First-principles data

Formula; Symmetry; Case; Theory; Work function φ [eV]
monoclinic CaCrOTe2; C2/m; (001) surface plane, terminated by half a layer of Te, with Ca beneath; r2SCAN; 3.63
monoclinic intermetallic V7W2Mo2; C2/m; (001) surface plane; r2SCAN; 4.07
hexagonal intermetallic BaPt; P63/mmc; (0001) surface plane, Ba-terminated, with Pt beneath; r2SCAN; 1.95
rhombohedral Y4N3 (yttrium nitride); R-3m; (01-18) surface plane; r2SCAN+rVV10; 2.49
YbPdBi; F-43m; (111) surface, ending in Yb over Pd; r2SCAN+rVV10; 2.65
trigonal intermetallic Sc3Cu2Ga; P-3m1; (01-14) surface plane; r2SCAN; 3.82
orthorhombic intermetallic ZrMnAl; Cmcm; (101) surface plane; r2SCAN; 4.12
tetragonal intermetallic WFe2; I4/mmm; (001) surface plane; r2SCAN; 3.74
orthorhombic LaMnSi2 (lanthanum manganese silicide); Cmcm; (061) surface plane; r2SCAN; 3.56
hexagonal LiTi2SiO2; P63/mmc; (10-10) surface plane; r2SCAN; 3.52
rhombohedral YO (yttrium monoxide); R-3m; (10-14) surface plane; r2SCAN; 3.78
tetragonal Mn2GaGe (manganese gallium germanide); P4/mmm; (110) surface plane; r2SCAN; 4.29